Within DFT-HSE06, SrAl2GeO6 (C2/c) is found to have a calculated least direct gap of 5.95 eV and a calculated band gap with spin-orbit coupling of 5.61 eV.
NaPH (P1) was studied in DFT-HSE06, where its calculated least direct gap equals 2.88 eV and its calculated band gap with spin-orbit coupling equals 2.81 eV.
Within DFT-HSE06, PuSI (Pmmn) is found to have a calculated least direct gap of 1.90 eV.
Within DFT-HSE06, HfTi2Se4 (C2/m) is found to have a calculated least direct gap of 0.57 eV.
(NH4)3(HSO4)(SO4) (C2) was studied in DFT-HSE06, where its calculated least direct gap equals 7.00 eV and its calculated band gap with spin-orbit coupling equals 6.98 eV.
Within DFT-HSE06, Li2USnSe4 (P2/m) is found to have a calculated least direct gap of 1.20 eV.
Within DFT-HSE06, Be5CN2 (P6_3mc) is found to have a calculated least direct gap of 5.10 eV and a density of 2.61 g/cm³.
Within DFT-r2SCAN, Ag3RhHfO5 (Cc) is found to have a calculated least direct gap of 1.31 eV.
Within DFT-HSE06, Li2TlBiBr6 (R-3) is found to have a calculated least direct gap of 3.50 eV, a calculated band gap with spin-orbit coupling of 2.44 eV and a calculated least direct gap with spin-orbit coupling of 2.44 eV.
Ag2MgSiSe2S2 (C2) was studied in DFT-HSE06, where its calculated least direct gap equals 2.27 eV and its calculated band gap with spin-orbit coupling equals 2.18 eV.
Within DFT-HSE06, In2WO6 (P2/c) is found to have a calculated least direct gap of 4.09 eV, a calculated band gap with spin-orbit coupling of 3.87 eV and a calculated least direct gap with spin-orbit coupling of 4.07 eV.
Within DFT-HSE06, Ca2MnO3 (I4/mmm) is found to have a calculated least direct gap of 4.45 eV.
diphosphorus tetrabromide (P2Br4) (P-1) was studied in r²SCAN+rVV10, where its calculated least direct gap equals 2.22 eV.
Within DFT-HSE06, Ra2Rh3O8 (P-1) is found to have a calculated least direct gap of 1.62 eV.
Within DFT-HSE06, Ca2CuTeO6 (P2_1/c) is found to have a calculated least direct gap of 3.15 eV and a calculated band gap with spin-orbit coupling of 3.14 eV.
Within DFT-HSE06, Mg5Zn11O(OH)15F15 (P1) is found to have a calculated least direct gap of 3.49 eV.